DFT results

With r2SCAN, we obtain for tetragonal BaMg2PtSi [I4mm, #107] a shear modulus of 27.4 GPa, a Young modulus of 71.2 GPa, a ν of 0.30, a density of 5.79 g/cm^3, a bulk modulus under hydrostatic loading of 59.2 GPa and an elastic anisotropy (universal index) of 0.29.
Calculations on monoclinic Ba2SiTe4 [P2_1/m, #11] with r2SCAN+rVV10 yield a shear modulus of 12 GPa and a Young modulus of 31 GPa.